Calculated properties

formula & space group & case & experimental value & theory & remark & result \\
\hline
Sr$_2$SnGeN & P2$_1$/m & - & - & r²SCAN+rVV10 & - & formation energy from the elements -0.75 eV/atom \\
Sc2In2Te3Se & R-3m & - & - & r²SCAN & - & K$_0$ 36 GPa \\
Pd$_2$CuGa & P4/mmm & - & - & r²SCAN & - & density of states at the Fermi energy 0.18 per eV per atom \\
Li$_2$Sn(OH)$_6$·2H$_2$O & P2$_1$/c & CB electrons & - & HSE06 with spin–orbit coupling & - & largest ratio of power factor to scattering time at room temperature 3.0 ×10¹⁰ W/(m K² s); largest ratio of power factor to scattering time at 600 K 8.3 ×10¹⁰ W/(m K² s); largest ratio of power factor to scattering time at 900 K 15 ×10¹⁰ W/(m K² s) \\
LiNdTiO$_4$ & P4/nmm & - & - & r²SCAN & - & frequency of the strongest IR mode 319 cm-1; integrated intensity of the strongest infrared absorption band 2385 km/mol; summed IR intensity ΣI_IR 8374 km/mol; highest LO frequency of the IR-active modes 883 cm-1 \\
AuInCrTe$_3$ & Cmcm & - & - & r²SCAN+rVV10 & - & absolute value of the spin moment μ$_S$ at the Cr site (SOC included) 3.28 μB \\
ErCu(TeO3)2Br & P21/c & - & - & r²SCAN+U & - & formation energy from the elements -1.78 eV/atom \\
Si→In substitution at the Er$_3$Si$_5$(0001)/Si(111) junction interface & - & 1.3×10¹⁴ cm⁻² & - & r²SCAN & the reference site may not be converged; an idealized interface; this method failed its lab check & impurity energy at the interface relative to the Si interior -1.00 eV; impurity segregation energy (interface minus bulk Er$_3$Si$_5$) 0.07 eV; ΔE for impurity transfer (bulk Si → bulk Er$_3$Si$_5$) -1.07 eV \\
Cu$_2$CdSnSeS$_3$ & Cm & - & - & r²SCAN & may be too low, without LO-TO splitting & highest lattice vibrational frequency 343 cm-1 \\
Ti$_2$FeRu$_3$Rh$_2$B$_2$ & P2/m & - & Ti2FeRu3Rh2B2 (P4/mbm): saturation moment per atom = 0.17 μB (5 K, at 7 T) & r²SCAN & - & magnetization 0.031 T; spin polarisation at the Fermi level 6 % \\
BaAgSb & R3m & - & - & r²SCAN+rVV10 & - & m$_h$* (ab plane) 0.19 m_0; hole effective mass along the c axis 1.5 m_0 \\
Ta$_2$MnCo & Fm-3m & - & - & r²SCAN & - & magnetization 0.35 T; spin polarisation at the Fermi level 33 % \\
GaCm$_3$Br$_3$ & Pm-3m & - & - & r²SCAN+rVV10 & - & formation energy with SOC -1.285 eV/atom; DOS at E$_F$ with SOC 0.32 per eV per atom \\
RbLiUBr6 & P-31c & - & - & r²SCAN+U & - & U local moment 1.97 μB \\
Ag$_2$ZrCl$_6$ & R-3 & biaxially strained by +2% in the (0001) plane, cell otherwise fixed & - & rVV10 & - & min. optical phonon freq. at Γ (imag. as negative) 25.64 cm-1 \\
LiCaP & Pnma & (010) surface & - & r²SCAN & - & surface formation energy 0.90 J m⁻² \\
La$_3$Cu & Imm2 & (100) surface plane, 7.2 Å thick & - & HISS & - & electronic DOS in a window of about ±0.2 eV centered on the Fermi energy 0.753 states/eV per atom \\
Li$_2$ZnSn$_2$ & I4$_1$/amd & - & - & r²SCAN & - & imaginary part of the interband dielectric function at 3 eV 31; imaginary part of the interband dielectric function at 5 eV 4.6 \\
CuRh$_{3}$B$_{2}$ & #72 & - & - & r²SCAN & - & unsigned quadrupole coupling constant (QCC) of B 0.097 MHz; max. NQR freq. (B) 0.048 MHz \\
La$_2$FeIr$_3$ & R-3m & - & - & r²SCAN & - & ρ 13.38 g cm⁻³; energy relative to competing phases 19 meV/atom; cohesion energy 6.29 eV/atom; density of states at the Fermi level 0.66 per eV per atom \\
Os$_4$Sb$_4$TeS$_3$ & P1 & - & - & GGA-PBEsol & - & calculated band gap E$_g$ 0.93 eV \\
Ta3Te2 & I4/mmm & - & - & r²SCAN+rVV10 & - & DOS at E$_F$ with SOC 0.48 per eV per atom \\
SrLaPt2P2 & P-3m1 & - & - & PET-MAD-S 1.6 (machine-learned potential) & - & elastic stiffness c44 33.66 GPa; Poisson's ratio (Voigt–Reuss–Hill average) 0.300; polycrystalline longitudinal sound velocity 3.847 km/s; isotropic aggregate V$_S$ 2.057 km/s; θ$_D$^el 245.1 K \\
Mg$_{14}$HgCdO$_{16}$ & P4/mmm & - & - & HSE & - & calculated E$_g$ (with SOC) 2.82 eV; ρ 4.73 g cm⁻³; energy relative to competing phases 95 meV/atom \\